At the r²SCAN shifted to the HSE06 gap level, cubic NpP2O7 shows a n_∞ of 1.58, an optical dielectric constant of 2.50, a refractive index at 589 nm of 1.60, an Abbe no. of 45, an energy at which direct absorption first reaches 1 per micrometre of 3.97 eV and a calculated energy difference ΔE (absorption onset minus band gap) of 0.17 eV. According to r2SCAN, LaZn3N3 in P6_3/mmc (at a temperature of 300 K) has a third-order anharmonic force in classically sampled thermal configurations as a percent of the harmonic force of 18, a four-phonon share of heat-carrying phonon scattering in per cent of 10 and a wave-like tunneling share of κ_L in percent of 12. According to r²SCAN + spin-orbit coupling, MnCoNi2 in I4/mmm has a spin magnetisation of 1.75 T. At the r²SCAN with HSE06 band edges level, a N dopant on an O site (N(O)) in SrY2O4 in Pnma (Wyckoff 4c, x = 0.29, y = 0.25, z = 0.82, in the chemical potential limit that most favors the defect) (remark: further charges may be stable) shows a formation energy E_f of the defect with charge +3 for a Fermi level at the top of the valence band of -1.53 eV, a formation energy E_f of the defect with charge +2 for a Fermi level at the top of the valence band of -0.47 eV, a formation energy E_f of the defect with charge 0 for a Fermi level at the top of the valence band of 1.92 eV and a formation energy E_f of the defect with charge -1 for a Fermi level at the top of the valence band of 4.07 eV. According to r2SCAN, CaPt2AlSn in P4/nmm has a lattice parameter a of 4.247 angstrom, a unit-cell parameter c of 11.27 angstrom, a ρ of 9.411 g/cm3, a mean NN distance of 2.728 angstrom, a d_min(Ca–first shell) of 3.265 angstrom and a longest Ca–neighbour distance in the first coordination sphere of 3.660 angstrom. At the r2SCAN level, a La3Ge2Cl(1 0 3) slab in Immm shows a surface formation energy of 0.6 J m⁻². According to r²SCAN+rVV10 with HSE06 band edges, monolayer BiOBr on ZrC(100) (remark: this method failed a lab check: a barrier's change between two contacts, against spectra) has a barrier height Φ_Bp of 3.56 eV. At the r2SCAN level, ZrNb2Ge6 in C222 shows a logarithmic average phonon frequency ω_log in r2SCAN of 19.7 meV and a λ⟨ω²⟩ (r2SCAN) of 114 meV².